Calculated properties

PbSi3 (space group P-4m2, #115) / LDA / volume of the unit cell 94.38 Å³ / number of atoms in the cell 4 / volume per atom 23.59 Å³